Within r²SCAN+rVV10 on a learned potential's paths, antimony vacancy diffusion in Sn3Bi2Sb6 (R-3m, #166) (path: the easiest) is found to have an activation energy for migration of 0.68 eV.

Within RPA+ on r²SCAN's orbitals, titanium interstitial migration in zincblende boron nitride (2+ charge state) (remark: this method missed its lab check) is found to have a ΔEm for three-dimensional migration of 0.80 eV.